Calculated properties

With r²SCAN, we obtain for Ba<sub>2</sub>SrMg<sub>3</sub> in P4/mmm, No. 123 a free-carrier plasma frequency of 3.69 eV, an RMS Fermi velocity of 5.32 ×10⁵ m/s, a product of resistivity and mean free path of 20.1 ×10⁻¹⁶ Ω m², a minimum plasma frequency of 3.36 eV, a plasma frequency along the direction where it is highest of 3.84 eV and a ρ × λ (best axis) of 18.1 ×10⁻¹⁶ Ω m².

Calculations on HfTi<sub>4</sub>N<sub>4</sub> in I4/m, No. 87 with r²SCAN yield a free-carrier plasma frequency of 4.06 eV, an RMS Fermi velocity of 3.89 ×10⁵ m/s, a product of resistivity and mean free path of 12.3 ×10⁻¹⁶ Ω m², a minimum plasma frequency of 3.84 eV, a plasma frequency along the direction where it is highest of 4.48 eV and a ρ × λ (best axis) of 10.6 ×10⁻¹⁶ Ω m².